Simulation summary

- HfMo₃S₆Te₂ (P3m1): BEEF-vdW volume of the conventional unit cell (Z = 1) 264.2 Å³
- KCoO₂ (P6₃/mmc): r2SCAN+U volume of the conventional unit cell 87.92 Å³, number of formula units Z 2
- ZrMoSi₄ (P2): DFT-PBEsol volume of the conventional unit cell (Z = 3) 263.9 Å³, volume per atom 14.66 Å³
- theta-Al₂O₃: CHGNet 0.3.0 (machine-learned potential) volume of the conventional unit cell 193.2 Å³, number of atoms in the cell 20
- CuAl₃ (P2₁/m): OFR2 volume of the conventional unit cell (Z = 2) 116.2 Å³
- AuSnSb (F-43m): optB88-vdW volume of the conventional unit cell 327.9 Å³, number of atoms in the cell 12, volume per atom 27.32 Å³
- inverse spinel MgAl₂O₄ (P4₁22): r2SCAN+U volume of the conventional unit cell 259.6 Å³, number of atoms in the cell 28, volume per atom 9.270 Å³
- ScTiRh₂SbTe (P-4m2): DFT (r2SCAN) volume of the conventional unit cell (Z = 1) 118.7 Å³, volume per atom 19.78 Å³
- ordered Si₀.₅Ge₀.₂₅Sn₀.₂₅ (P3m1): DFT-PBE volume of the conventional unit cell 99.44 Å³, number of atoms in the cell 4, volume per atom 24.86 Å³
- CaMgP₂Se₆ (R3): rVV10 volume of the conventional unit cell (hexagonal axes) 774.3 Å³, number of atoms in the cell 30
- Cu₃FeS₈ (R-3): DFT (r2SCAN) volume of the conventional unit cell (hexagonal axes, Z = 3) 550.4 Å³, volume per atom 15.29 Å³
- Tl₃VO₄ (Imm2): DFT (r2SCAN) volume of the conventional unit cell 314.7 Å³, number of atoms in the cell 16, volume per atom 19.67 Å³
- CaIrAg (Imma): DFT (r2SCAN) volume of the conventional unit cell 232.0 Å³, number of atoms in the cell 12, volume per atom 19.33 Å³
- SnNb₂O₆ (C2/c): hybrid DFT (HSE06) volume of the conventional unit cell 467.3 Å³, number of formula units Z 4, volume per atom 12.98 Å³
- WMoS₂Se₂ (P3m1): rev-vdW-DF2 volume of the conventional unit cell 114.9 Å³, number of formula units Z 1, volume per atom 19.15 Å³
- Ta₂ReS₆ (Cm): rVV10 volume of the conventional unit cell (18 atoms) 344.4 Å³, volume per atom 19.13 Å³
- RbBi3O4I2 (Amm2): DFT (r2SCAN) volume of the conventional unit cell (20 atoms) 478.6 Å³, volume per atom 23.93 Å³
- ZrTaC₂ (P4/mmm): DFT (LDA) volume of the conventional unit cell 46.11 Å³, number of atoms in the cell 4, volume per atom 11.53 Å³
- CaScNi (Cmcm): DFT (r2SCAN) volume of the conventional unit cell 290.5 Å³, number of atoms in the cell 12
- Ba₃ZrTi₂O₉ (Pmm2): DFT-PBEsol volume of the conventional unit cell 202.1 Å³, number of formula units Z 1, volume per atom 13.48 Å³
- Sr2ZrSnO6 (I4/m): LDA+U volume of the conventional unit cell (20 atoms) 264.7 Å³
- KMg₄Sb₃ (R-3m): DFT-PBEsol volume of the conventional unit cell (hexagonal axes, 24 atoms) 720.0 Å³
- Ag₂HgSnS₄ (I-42m): HSE06+D3 volume of the conventional unit cell 380.2 Å³, number of atoms in the cell 16
- SrVMnP₂ (I-4m2): DFT (r2SCAN) volume of the conventional unit cell 192.7 Å³, number of atoms in the cell 10
- Zr₂GeSiO₈ (Pmmm): DFT-PBE volume of the conventional unit cell (12 atoms) 134.5 Å³
- CrAl (Fd-3m): DFT-PBEsol volume of the conventional unit cell 202.6 Å³, number of atoms in the cell 16
- Sc₈Se₆Te₅S (Pm): HSE06+D3 volume of the conventional unit cell 535.5 Å³, number of formula units Z 1, volume per atom 26.77 Å³
- CuMnO₂ (P-1): DFT-PBEsol volume of the conventional unit cell 44.66 Å³, number of atoms in the cell 4
- C5H9Cl5MoNO2 (P21): r2SCAN+rVV10 volume of the conventional unit cell (46 atoms) 593.9 Å³, volume per atom 12.91 Å³
- Ca2ZrO3 (P1): DFT (r2SCAN) volume of the conventional unit cell 777.6 Å³, number of formula units Z 9, volume per atom 14.40 Å³
- TiPdGe (P-62m): HSE03 volume of the conventional unit cell (9 atoms) 139.2 Å³
- Ni₂InAlO₅ (Pmma): r2SCAN+U volume of the conventional unit cell (Z = 8) 766.1 Å³